Calculated properties

At the r2SCAN+rVV10 with HSE06 band edges level, AlSb (110) [F-43m] on a NiO (100) [Fm-3m] substrate shows a VBO (AlSb − NiO) of 0.85 eV and a CBO (AlSb − NiO) of -2.22 eV.
At the rVV10 level, ordered Sn0.5Ge1.5O3 [R3, No. 146] (at 1 GPa) shows a minimum optical phonon frequency ω_min at the Γ point (imaginary modes negative) of 123.3 cm⁻¹.
At the r2SCAN + spin-orbit coupling level, NiPdCuAu [I-4m2, No. 119] shows a total spin magnetisation (μ₀M_spin) of 0.22 T.
According to r2SCAN+rVV10, the Y2NiZnO6 (11-20) surface [R-3, No. 148] (5.4 Å film) has a surface formation energy of 1.5 J/m2.